Simulation summary

[r2SCAN+rVV10] La12Sn5S28 (space group P1, no. 1): distance to the next valence band = 0.00 eV
[PET-MAD-S 1.6 (machine-learned potential)] InGaAlP3 (space group Cmc2_1, no. 36): lowest optical phonon at the zone centre (negative if imaginary) = 54.89 cm⁻¹, mean lattice thermal conductivity at 300 K = 27.13 W/(m K), mean lattice thermal conductivity at 300 K with a single isotope of each element = 27.37 W/(m K)
[AM05] In2Ga5AlP8 (space group P3m1), neutral In-on-Ga antisite (site 3 of 5), 48-atom cell: theoretical widest gap near the Fermi level = 0.745 eV, theoretical gap between filled and empty levels = 0.745 eV
[HSE06 + spin-orbit coupling] AgAl3As2Se2 (space group P-4m2), electrons: Seebeck coefficient at 600 K (doping 1e+18 per cm³) = -417 μV/K, Seebeck coefficient at 600 K (doping 1e+19 per cm³) = -243 μV/K, Seebeck coefficient at 600 K (doping 1e+20 per cm³) = -138 μV/K
[DFT-r2SCAN] YNiZn4 (space group P-6m2, no. 187): mean Bader basin volume (Y) = 16.0 Å³, mean Bader basin volume (Ni) = 15.5 Å³, mean Bader basin volume (Zn) = 15.8 Å³
[DFT-r2SCAN] BaGa2GeS6 (space group P1, no. 1): field gradient Vzz (Ba) = 1.24 ×10²¹ V/m², field gradient's asymmetry (Ba) = 0.67, quadrupole coupling size (Ba) = 7.07 MHz, highest NQR line (Ba) = 3.79 MHz, field gradient Vzz (Ge) = 1.56 ×10²¹ V/m², field gradient's asymmetry (Ge) = 0.43
[DFT-PBEsol] Rb2Li2Cd2Se3S (space group C2, no. 5): longitudinal speed of sound in a polycrystal = 3.090 km/s, transverse speed of sound in a polycrystal = 1.716 km/s, elastic Debye temperature = 193.4 K
[HISS] Li3Ag2Cu (space group Amm2, no. 38): theoretical band gap = 0.0 eV
[DFT-r2SCAN] Ta4Cr3Fe (space group Pmmm, no. 47): colour CIELAB (L*) = 79, colour CIELAB (a*) = -1, colour CIELAB (b*) = -1, colour CIELAB (C*) = 2
[r2SCAN+rVV10] WSe2 (space group P-6m2, no. 187), +3% biaxial strain parallel to (0001), zero out-of-plane strain: electron effective mass = 0.44 m_e
[r2SCAN+rVV10] BiI2F (space group Immm, no. 71): volume = 35 Å³/atom
[DFT-r2SCAN] KZr2F8 (space group C2/m, no. 12): log moment slope with log volume = 0.07, hydrostatic bulk modulus = 83.3 GPa
[DFT-r2SCAN] ThMg3Rh4 (space group R-3m, no. 166): states at Fermi level with spin-orbit coupling = 0.30 per eV per atom
[DFT-r2SCAN] PdPt7Bi2Sb2 (space group I4/mmm, no. 139): nearest neighbours (Pt–Sb) = 2.60 Å, nearest neighbours (Pt–Bi) = 2.79 Å, nearest neighbours (Pd–Pt) = 2.81 Å
[DFT-r2SCAN] FeAsP (space group P2/m): volume = 14 Å³/atom
[DFT-r2SCAN] ZrMnCoSi2 (space group I-4m2, no. 119): field gradient Vzz (Zr) = -1.28 ×10²¹ V/m², field gradient's asymmetry (Zr) = 0.00, quadrupole coupling size (Zr) = 5.44 MHz, highest NQR line (Zr) = 1.63 MHz, field gradient Vzz (Mn) = 2.26 ×10²¹ V/m², field gradient's asymmetry (Mn) = 0.00
[r2SCAN+rVV10] amorphous Zn79Ga13In8 oxide (remark: a learned potential made the glass; this method failed its lab check; its conductivities tend to be low): Allen-Feldman thermal conductivity at 300 K = 0.760 W/(m K), thermal diffusivity at 300 K = 0.286 mm²/s
[DFT-r2SCAN] Nb4MoRh5 (space group Pmmm, no. 47): nearest neighbours (Rh–Rh) = 2.72 Å, nearest neighbours (Nb–Mo) = 2.74 Å, nearest neighbours (Nb–Rh) = 2.76 Å
[DFT-PBEsol] Mn4GaAl3 (space group Pmmm, no. 47), spin-restricted: volume = 12 Å³/atom
[r2SCAN+rVV10] melt-quenched amorphous Al0.6Hf0.31Ta0.09O1.75 (remark: a learned potential made the glass; this method failed its lab check; its conductivities tend to be low): Allen-Feldman thermal conductivity at 300 K = 0.912 W/(m K), thermal diffusivity at 300 K = 0.368 mm²/s
[DFT-HSE06] SrIn2Ge2 (space group P-3m1, no. 164): theoretical band gap with spin-orbit coupling = 0.00 eV
[DFT-HSE06] WMoSn (space group I4/mmm, no. 139), P = 1.5 GPa: density of states within about 0.2 eV of the Fermi level = 0.221 states/eV per atom
[r2SCAN+rVV10] K2Pa2NpSe6 (space group C2/m, no. 12): theoretical least direct gap = 0.18 eV, theoretical band gap with spin-orbit coupling = 0.00 eV
[BLYP] ThSi2-type BaGe2 (space group I4_1/amd, no. 141): formation energy = -0.5 eV/atom